Calculated properties

Crystal  Symmetry  Method  Cell volume V [Å³]  Number of formula units Z
intermetallic TiNbCu2  P4mm  DFT (PBEsol)  56.99  1